We ran DFT (r2SCAN) on La8Ag2Zn (C2/m) and found that its distance to the convex hull is 10 meV atom⁻¹, its cohesive energy (E_coh) is 3.67 eV/atom, its electronic DOS g(E_F) is 1.12 per eV per atom, its Sommerfeld parameter γ from the bare DOS at E_F is 29.0 mJ/(mol K²) and its density is 6.65 g/cm3.